Calculated properties

orthorhombic Pt2SeS (Fmmm, orthorhombic) / DFT (r2SCAN) / unit cell volume (32 atoms) 644.4 Å³ / volume per atom 20.14 Å³
CsCl-type AlCo / PET-OMat-S (machine-learned potential) / unit cell volume (Z = 1) 23.18 Å³ / volume per atom 11.59 Å³
orthorhombic Pt4YLaSi4 (Cmmm, orthorhombic) / DFT (r2SCAN) / unit cell volume 363.7 Å³ / number of atoms in the cell 20
cubic Cu4YCa (F-43m, cubic) / MACE-MPA-0 (machine-learned potential) / unit cell volume 419.4 Å³ / number of atoms in the cell 24 / volume per atom 17.47 Å³